According to GGA-PBEsol, Ru6Ir in P-3m1, no. 164 has a unit cell volume (14 atoms) of 187.7 Å³ and a volume per atom of 13.41 Å³.